First-principles data

Formula, Symmetry, System, Method, Result
tetragonal TaIrRhZn, No. 119, -, PET-OMat-S (machine-learned potential), lowest Γ-point phonon frequency excluding acoustic modes (imaginary reported as negative) 122.1 1/cm
rhombohedral Ti5Pt4NiGe5, No. 160, -, PET-OMat-S (machine-learned potential), lowest Γ-point phonon frequency excluding acoustic modes (imaginary reported as negative) 43.45 1/cm
rhombohedral Ba2SrW2O9, No. 166, "+2.25% shear, axes [1-100] and [0001]", r²SCAN, lowest Γ-point phonon frequency excluding acoustic modes (imaginary reported as negative) -31.28 1/cm; direction-averaged optical dielectric constant 4.450; long-wavelength index of refraction (isotropic average) 2.110
Pd2CuSn, P4/mmm, at 4 GPa, optB88-vdW, lowest Γ-point phonon frequency excluding acoustic modes (imaginary reported as negative) 87.79 1/cm
tetragonal IrCu, No. 99, -, PBEsol, lowest Γ-point phonon frequency excluding acoustic modes (imaginary reported as negative) 65.28 1/cm; phonon-limited in-plane resistivity ρab at 300 K 14.66 micro-ohm cm; c-axis ρe-ph at 300 K 23.86 micro-ohm cm; electron-phonon interaction constant lambda 0.325; electron mean free path at 300 K 6.022 nm
La2Ni8AlSi, Immm, -, SevenNet-0 (machine-learned potential), lowest Γ-point phonon frequency excluding acoustic modes (imaginary reported as negative) 54.12 1/cm
monoclinic ZrS2Br2, No. 12, +2% biaxial strain parallel to (001), r²SCAN+D3(BJ), lowest Γ-point phonon frequency excluding acoustic modes (imaginary reported as negative) 59.02 1/cm
monoclinic Hf2ZrS2Se4, No. 12, -2% biaxial strain parallel to (001), HSE06+D3(BJ), lowest Γ-point phonon frequency excluding acoustic modes (imaginary reported as negative) 60.08 1/cm
trigonal Mg2CdP2, No. 156, -, PBEsol, lowest Γ-point phonon frequency excluding acoustic modes (imaginary reported as negative) 113.1 1/cm
orthorhombic Hg2ZnSeTe2, No. 44, -, PET-OMat-S (machine-learned potential), lowest Γ-point phonon frequency excluding acoustic modes (imaginary reported as negative) 19.00 1/cm
Mg2Cd2HgSeTe4, Cm, -2% biaxial strain in the (010) plane, PET-MAD-S 1.6+D3(BJ) (machine-learned potential), lowest Γ-point phonon frequency excluding acoustic modes (imaginary reported as negative) 22.52 1/cm
Mg2Cd2HgTe5, R3m, -1.2% biaxial strain in the (0001) plane, r²SCAN, lowest Γ-point phonon frequency excluding acoustic modes (imaginary reported as negative) 18.19 1/cm